First-principles data

Q: What does r²SCAN give for La1 Pt1 in P63/mmc?
A: The magnetic moment per formula unit is 0.00 μB.

Q: What does r²SCAN give for Ba7LaMnNb15O48 in P1 (remark: the magnetic order is undecided)?
A: The magnetic moment per formula unit is 3.00 μB.

Task: estimate the GGA-PBE result for Ti2CuBe3 in R-3m.
Answer: magnetic moment 2.17 μB per formula unit

Q: What does r²SCAN give for NaBiHgF6 in P3?
A: The magnetic moment per formula unit is 0.00 μB.